Cu2HfTe3 [C2/m] was studied in r2SCAN+rVV10, where its volume of the conventional unit cell equals 576.2 Å³ and its number of formula units Z equals 4. K5TeCl3 [P-62m, #189] was studied in PET-OMAD-S (machine-learned potential), where its volume of the conventional unit cell (Z = 1) equals 409.5 Å³. La2V3Si4 [P21/c, #14] was studied in DFT-r2SCAN, where its volume of the conventional unit cell (Z = 2) equals 331.2 Å³. KIrS2 [R3m] was studied in PET-OMAD-S (machine-learned potential), where its volume of the conventional unit cell (hexagonal axes, Z = 3) equals 236.5 Å³ and its volume per atom equals 19.71 Å³. ordered GaTe0.25Se0.75 [P2/m, #10] was studied in SevenNet-0+D3(BJ) (machine-learned potential), where its volume of the conventional unit cell (16 atoms) equals 414.7 Å³. LiBe4H3(BH4)6 [P-4] was studied in DFT-r2SCAN, where its volume of the conventional unit cell equals 693.9 Å³ and its number of formula units Z equals 2. SnCd2Te3 [Ama2, #40] was studied in DFT-r2SCAN, where its volume of the conventional unit cell equals 704.4 Å³ and its number of atoms in the cell equals 24. Within PET-MAD-S 1.6 (machine-learned potential), Ba3Mg4Zn2Sb6 [P31m, #157] is found to have a volume of the conventional unit cell of 469.2 Å³ and a number of atoms in the cell of 15.